Calculated properties

compound & symmetry & method & result \\
\hline
Pd$_3$Pt$_5$ & I4/mmm, no. 139 & PET-OMat-S (machine-learned potential) & unit cell volume 246.9 Å³; number of formula units Z 2; volume per atom 15.43 Å³ \\
nickel rhodite & Imma, no. 74 & r²SCAN+U & cell volume V (Z = 4) 307.7 Å³ \\
Cd$_3$Hg$_3$Se$_5$Te & P3m1, no. 156 & DFT-LDA & volume of the conventional unit cell (12 atoms) 345.4 Å³; volume per atom 28.78 Å³ \\
Cd$_2$B & P$\bar{3}$m1, no. 164 & HSE06 hybrid DFT & unit cell volume (6 atoms) 98.03 Å³ \\
TaNbMo$_2$Co$_8$ & P3m1, no. 156 & MACE-MPA-0 (machine-learned potential) & unit cell volume 150.1 Å³; number of formula units Z 1 \\
Ti$_3$Co$_2$Cu$_3$ & P$\bar{6}$2m, no. 189 & r2SCAN meta-GGA & cell volume V 105.6 Å³; number of formula units Z 1 \\
W$_4$TiC$_5$ & P$\bar{6}$m2, no. 187 & DFT (PBEsol) & unit cell volume 103.1 Å³; number of atoms in the cell 10; volume per atom 10.31 Å³ \\
ZnNi$_2$GeO$_5$ & P6$_3$/mmc, no. 194 & r²SCAN+U & cell volume (Z = 2) 178.2 Å³ \\
Cs2NiO2 & I4/mmm & r²SCAN+U & volume of the unit cell 262.9 Å³; number of formula units Z 2 \\
InYO2 & R-3m & r2SCAN meta-GGA & unit cell volume (hexagonal axes) 199.8 Å³; number of atoms in the cell 12 \\
Ti$_2$MoAl$_3$ & P2/m, no. 10 & DFT (PBEsol) & unit cell volume 92.13 Å³; number of formula units Z 1; volume per atom 15.36 Å³ \\
NiW2 & Fm-3m & r2SCAN meta-GGA & unit cell volume (Z = 4) 187.1 Å³ \\
MgBe$_8$Cd$_7$Ge$_{16}$P$_{32}$ & I$\bar{4}$, no. 82 & r²SCANh & volume of the conventional unit cell 2529 Å³; number of atoms in the cell 128; volume per atom 19.76 Å³ \\
Sc$_4$Au$_2$AgGa & R$\bar{3}$m, no. 166 & PET-OMat-S (machine-learned potential) & conventional cell volume (hexagonal axes, 24 atoms) 474.0 Å³; volume per atom 19.75 Å³ \\
LuNb$_2$Al$_4$ & I4/mmm, no. 139 & r2SCAN meta-GGA & cell volume (Z = 2) 254.0 Å³ \\
NaSb & P2$_1$/c, no. 14 & BLYP & cell volume 518.7 Å³; number of formula units Z 8 \\
Na2EuO2 & P-3m1 & r2SCAN meta-GGA & unit cell volume 74.40 Å³; number of formula units Z 1 \\
YAgO$_2$ & C2/m, no. 12 & r²SCAN+D3(BJ)-ATM & volume of the unit cell 131.0 Å³; number of formula units Z 2 \\
LaScTe & P4/nmm & SOGGA & unit cell volume 159.8 Å³; number of atoms in the cell 6; volume per atom 26.63 Å³ \\
LiTi$_2$Cl$_6$ & P$\bar{3}$1m, no. 162 & r²SCAN+rVV10 & unit cell volume (Z = 1) 191.8 Å³ \\
calcite CaCO3 & R-3c & PET-OMAD-S (machine-learned potential) & unit cell volume (hexagonal axes) 364.4 Å³; number of formula units Z 6; volume per atom 12.15 Å³ \\
YGa$_4$ScN$_6$ & P3m1, no. 156 & WC & unit cell volume 157.1 Å³; number of atoms in the cell 12 \\
Si$_4$OCl$_4$ & Pm, no. 6 & r²SCAN+D4 & unit-cell volume 219.3 Å³; number of atoms in the cell 9; volume per atom 24.37 Å³ \\
Ag$_2$Fe$_2$SeS$_3$ & P2$_1$, no. 4 & r2SCAN meta-GGA & conventional cell volume 345.9 Å³; number of atoms in the cell 16 \\
IrGe & Pnma, no. 62 & r2SCAN meta-GGA & unit-cell volume (8 atoms) 125.2 Å³; volume per atom 15.65 Å³ \\
In$_3$AlSe$_6$ & Cm, no. 8 & r²SCAN+D3(BJ) & unit cell volume 517.1 Å³; number of formula units Z 2; volume per atom 25.85 Å³ \\
YAgCuIn & F$\bar{4}$3m, no. 216 & PET-MAD-S 1.6 (machine-learned potential) & cell volume (16 atoms) 314.7 Å³; volume per atom 19.67 Å³ \\
Hf$_2$VS$_5$Te & P3m1, no. 156 & r²SCAN+rVV10 & volume of the conventional unit cell (9 atoms) 197.1 Å³; volume per atom 21.90 Å³ \\
Y$_2$ScAlN$_4$ & R3m, no. 160 & DFT (PBEsol) & cell volume (hexagonal axes) 288.3 Å³; number of atoms in the cell 24 \\
krypton dichloride & P4$_2$/mnm, no. 136 & r²SCAN+rVV10 & cell volume 251.4 Å³; number of formula units Z 2; volume per atom 41.90 Å³ \\
Sn$_2$Si$_3$ & C2/m, no. 12 & r2SCAN meta-GGA & volume of the unit cell 506.5 Å³; number of atoms in the cell 20 \\
Cd$_2$ZnSSe$_2$ & P3m1, no. 156 & PET-OMat-S (machine-learned potential) & cell volume V (6 atoms) 158.9 Å³; volume per atom 26.49 Å³ \\